Sr2CdO3 [I4/mmm] was studied in DFT (LDA), where its unit cell volume equals 181.0 Å³, its number of atoms in the cell equals 12 and its volume per atom equals 15.09 Å³.
ScO2 [C2/m] was studied in PBEsol+U, where its unit cell volume equals 124.6 Å³ and its number of formula units Z equals 4.
Within DFT (LDA), Ca3AsF3 [Pm-3m] is found to have a unit cell volume (Z = 1) of 145.3 Å³.
PrCo10Ga3 [Fmm2] was studied in DFT-PBE, where its unit cell volume (112 atoms) equals 1480 Å³ and its volume per atom equals 13.21 Å³.
Within DFT-PBEsol, Sc6PSb5 [C2/m] is found to have a unit cell volume of 560.5 Å³, a number of atoms in the cell of 24 and a volume per atom of 23.35 Å³.
In3BN4 [P3m1] was studied in SCAN, where its unit cell volume (8 atoms) equals 106.0 Å³ and its volume per atom equals 13.25 Å³.
cubic SrTiO3 [Pm-3m] was studied in DFT (r2SCAN), where its unit cell volume (Z = 1) equals 59.65 Å³.
ordered Sc0.5Ga0.5N [P4/mmm] was studied in DFT-PBEsol, where its unit cell volume (4 atoms) equals 41.90 Å³.